Simulation summary

Crystal, Space group, Case, Theory, Maximum distance from S to its first-shell neighbors [angstrom], Strain averaged over the two transverse directions [%]
C10H4Cl5NO2S, No. 2, -3% axial strain in the [001] direction, r2SCAN+D3(BJ), 1.775, 1.351